Computed values

Compound	Symmetry	Theory	C44 [GPa]	VRH Poisson's ratio	Longitudinal acoustic velocity (polycrystalline average) [km/s]	vt (polycrystal) [km/s]	Elastic-constant Debye temperature TD [K]
Mo5W4Al	P4/mmm	EAM (force field)	107.5	0.297	5.509	2.962	390.9
BaGa2Ir	R-3m, rhombohedral	PET-OMat-S (machine-learned potential)	19.67	0.331	3.408	1.711	197.6
InKS2	R3m, rhombohedral	PET-OMAD-S (machine-learned potential)	21.26	0.282	4.480	2.470	286.0
MgPt3	I4/mmm, tetragonal	EAM (force field)	60.84	0.405	4.166	1.668	225.1